HSE06+SOC predicts that holes in YPS (Pnma) has a peak τ-scaled power factor σS²/τ at 300 K of 9.9 ×10¹⁰ W/(m K² s), a peak τ-scaled power factor σS²/τ at 600 K of 22 ×10¹⁰ W/(m K² s) and a peak τ-scaled power factor σS²/τ at 900 K of 32 ×10¹⁰ W/(m K² s). PBEsol+DMFT predicts that Ta4RuFe3 (P4/mmm) has a largest screened d-shell local moment in the paramagnetic phase of 1.097 Bohr magnetons, a largest instantaneous d-shell moment m_inst of 1.952 Bohr magnetons and a QP mass enhancement of 2.568. HSE06+SOC gives electrons in Ba2GaSnAs (P21/m) a peak τ-scaled power factor σS²/τ at 300 K of 14 ×10¹⁰ W/(m K² s), a peak τ-scaled power factor σS²/τ at 600 K of 30 ×10¹⁰ W/(m K² s) and a peak τ-scaled power factor σS²/τ at 900 K of 40 ×10¹⁰ W/(m K² s). r²SCAN+SOC predicts that Ag2BiScSe4 (P2/m) (remark: The undoped crystal's own electrons and holes change the coefficient by 10 μV/K or more up to 10¹⁸ per cm³ at 600 K and up to 10¹⁹ at 900 K, and the second set's often at heavier doping and lower temperature too. Those values hang on the gap, and on giving electrons and holes the same relaxation time. r2SCAN usually makes a gap too narrow. HSE06 gives these bands a gap of 0.70 eV) has an intrinsic conductivity per unit relaxation time (σ/τ) along the best-conducting principal axis at T = 300 K of 0.00018 ×10¹⁸ per Ω m s, an intrinsic conductivity per unit relaxation time (σ/τ) along the best-conducting principal axis at T = 600 K of 0.073 ×10¹⁸ per Ω m s, an intrinsic conductivity per unit relaxation time (σ/τ) along the best-conducting principal axis at T = 900 K of 0.74 ×10¹⁸ per Ω m s, an undoped conductivity-to-relaxation-time ratio in the second most conductive principal direction at 300 K of 8.6e-05 ×10¹⁸ per Ω m s, an undoped conductivity-to-relaxation-time ratio in the second most conductive principal direction at 600 K of 0.030 ×10¹⁸ per Ω m s and an undoped conductivity-to-relaxation-time ratio in the second most conductive principal direction at 900 K of 0.35 ×10¹⁸ per Ω m s.